Within r²SCAN, CaLa2Sn5 (Cmcm, #63) is found to have an energy above the ground-state hull of 5 meV atom⁻¹, a cohesive energy (E_coh) of 4.01 eV per atom, a DOS(EF) of 0.46 per eV per atom, an unrenormalized Sommerfeld coefficient γ0 of 8.72 mJ/(mol K²), a mass density of 6.59 g cm⁻³ and an E_form (SOC) of -0.730 eV per atom. IrIn3 (P4_2/mnm, #136) was studied in r²SCAN, where its energy above the ground-state hull equals 0.0 meV atom⁻¹, its cohesive energy (E_coh) equals 3.85 eV per atom, its DOS(EF) equals 0.19 per eV per atom, its unrenormalized Sommerfeld coefficient γ0 equals 1.80 mJ/(mol K²), its mass density equals 9.91 g cm⁻³ and its E_form (SOC) equals -0.256 eV per atom.